Crystal & Space group & Method & Result \\
\hline
tetragonal CaP$_{2}$Si & I$\bar{4}$2d & r²SCAN+rVV10 & density 2.53 g/cm³; energy above competing phases 30 meV/atom; cohesive energy 4.33 eV/atom \\
orthorhombic SnSrYb & Pnma & PBE & density 6.03 g/cm³; energy above competing phases -16 meV/atom; cohesive energy 2.79 eV/atom; states at Fermi level 0.30 per eV per atom \\
tetragonal Ba$_{2}$Cu$_{3}$EuO$_{6}$ & P4/mmm & r2SCAN & density 6.63 g/cm³; energy above competing phases -28 meV/atom; cohesive energy 4.91 eV/atom; states at Fermi level 0.52 per eV per atom \\
triclinic CCsF$_{2}$O$_{3}$Sb & P1 & r2SCAN & density 3.89 g/cm³; energy above competing phases -4 meV/atom; cohesive energy 4.65 eV/atom \\
cubic Rb$_{3}$Se$_{4}$Ta & I$\bar{4}$3m & PBE & density 4.13 g/cm³; energy above competing phases -180 meV/atom; cohesive energy 3.74 eV/atom \\
orthorhombic AgCdLuSe$_{3}$ & Imm2 & PBEsol & density 7.82 g/cm³ \\
hexagonal AcNSZn & P6$_{3}$mc & r²SCAN+rVV10 & density 6.78 g/cm³; energy above competing phases 45 meV/atom; cohesive energy 4.69 eV/atom \\
tetragonal AsSSb$_{2}$Th$_{2}$ & P4mm & PBEsol & density 9.04 g/cm³; states at Fermi level 0.25 per eV per atom \\
trigonal C$_{2}$Na$_{2}$Pt & P$\bar{3}$m1 & r2SCAN & density 4.87 g/cm³; energy above competing phases -6 meV/atom; cohesive energy 4.75 eV/atom \\
Ni4BeB & P4/mcc & r2SCAN & density 7.91 g/cm³; energy above competing phases 46 meV/atom; cohesive energy 5.04 eV/atom; states at Fermi level 0.57 per eV per atom \\
tetragonal Al$_{2}$CuRh & P4/mmm & PBEsol & density 7.006 g/cm³; mean distance to the nearest neighbour 2.570 Å; lattice constant a 4.206 Å; lattice constant c 2.954 Å; mean distance from the Cu site to its 8 nearest neighbours 2.570 Å \\
orthorhombic Pt$_{3}$Rb$_{2}$S$_{4}$ & Fmmm & PBE & density 6.13 g/cm³; energy above competing phases -12 meV/atom; cohesive energy 4.11 eV/atom \\